Compound  Space group  Functional  Remark  Formation enthalpy [eV per atom]  observed
Sn2Sb2Se5  P-3m1  optB86b-vdW  -  -0.35  Sn2Sb2Se5 (phase not stated): formation enthalpy = -338.6 kJ/mol (298 K, EMF)
monoclinic CsHgAlTe₃  #15  r²SCAN  -  -0.74  -
hexagonal Hf₆MnSb₂  #189  r²SCAN  -  -0.43  -
tetragonal FeGa  #123  r²SCAN  -  -0.10  -
orthorhombic CsPbAlTe₃  #63  r2SCAN+rVV10  -  -0.79  -
tetragonal MnNi₄Be₂Ga  #123  r²SCAN  -  -0.31  -
rhombohedral Ga₄Al₃P₃Sb₄  #160  GGA-PBEsol  -  -0.18  -
ScBi2Se4  R-3m  optB88-vdW  -  -0.75  -
tetragonal Ta₃Mn₂Ag  #123  HSE  -  0.47  -
tetragonal tantalum phosphide  #109  r²SCAN  -  -1.03  -
rhombohedral CaBi₂Al₂O₇  #155  r²SCAN  -  -2.40  -
Co3Pt7  C2/m  r²SCAN  -  -0.12  -
trigonal PbCdSnTe₃  #156  PET-OMat-S (machine-learned potential)  -  -0.33  -
tetragonal MgPdSn₄  #140  r²SCAN  -  -0.13  -
monoclinic Zr₄Ta₂C₅  #12  r²SCAN  -  -0.92  -
triclinic AgPd(IO₃)₃  #2  BLYP  it relaxed far from the starting structure  -0.22  -